First-principles data

According to PET-OMat-S (machine-learned potential), CoCu₂ (P6̄2m, no. 189) has an atomic volume of 11.6 Å3/atom.

According to DFT-r2SCAN, Zn₅Ga (P4/mmm, no. 123) has an atomic volume of 14.8 Å3/atom.